With DFT-r2SCAN, we obtain for the Fe-Co-Pt-Ni compound Fe2Co2Pt4Ni5 [Cm] (remark: another spin order may be lower) a magnetic moment of 15.32 μB per formula unit. Calculations on the barium yttrium iron oxide Ba2YFeO5 [P2_1/c] with r²SCAN+U yield a magnetic moment of 0.00 μB per formula unit. With DFT-r2SCAN, we obtain for BiPo2O5F [P3m1] a magnetic moment of 0.00 μB per formula unit. Calculations on the Fe-Zn compound FeZn [P4/mmm] with DFT-r2SCAN yield a magnetic moment of 2.53 μB per formula unit. Calculations on the lutetium nickel telluride Lu7Ni2Te2 [Imm2] with r²SCAN+rVV10 yield a magnetic moment of 0.00 μB per formula unit. Calculations on Fe2Co [P-3m1] with DFT-r2SCAN yield a magnetic moment of 7.21 μB per formula unit. With DFT-r2SCAN, we obtain for the lithium manganese phosphide LiMnP [P4/nmm] a magnetic moment of 0.00 μB per formula unit. Calculations on the Cr-Pt-Ga compound CrPt2Ga [P4/mmm] with r²SCAN+SOC yield a magnetic moment of 0.00 μB per formula unit. Calculations on In2C4As2N2H16Se7 [C2/c] with r²SCAN+rVV10 yield a magnetic moment of 0.00 μB per formula unit. Calculations on CoBi2O6 [P-31m] with DFT-PBEsol (remark: other calculations of this phase find no net moment) yield a magnetic moment of 1.49 μB per formula unit. With DFT-r2SCAN, we obtain for Ir4B3 [Fmm2] a magnetic moment of 0.00 μB per formula unit. With HSE06+D3, we obtain for BaBiO2I [Cmcm] a magnetic moment of 0.00 μB per formula unit. With r²SCAN+U, we obtain for the cobalt manganese fluoride CoMn2F6 [C2/c] a magnetic moment of 7.00 μB per formula unit. With DFT-r2SCAN, we obtain for Ca2MgSi2O7 [P2_1/c] a magnetic moment of 0.00 μB per formula unit. Calculations on the titanium chromium manganese germanide Ti3Cr2MnGe3 [Amm2] with DFT-r2SCAN yield a magnetic moment of 5.81 μB per formula unit. With r²SCAN+rVV10, we obtain for InSbTe2 [R-3m] a magnetic moment of 0.00 μB per formula unit.